## Zr-Cu-Al compound Zr3Cu2Al7 (space group R-3m, #166)
r2SCAN results
elastic constant (C11): 241 GPa
elastic constant (C12): 58.8 GPa
elastic constant (C13): 69.1 GPa
elastic constant (C33): 252 GPa
elastic constant (C44): 92.4 GPa
elastic constant (C14): -0.4 GPa

## sodium barium calcium nitride (Na17Ba14CaN6) (space group P-1, #2)
r2SCAN results
elastic constant (C45): 0.1 GPa
elastic constant (C46): 0.1 GPa
elastic constant (C56): 0.3 GPa